Simulation summary

r²SCAN predicts that BrCu4Ge2HI4 in P3m1 has a calculated Kane energy of the transition across the least direct gap of 0.06 eV.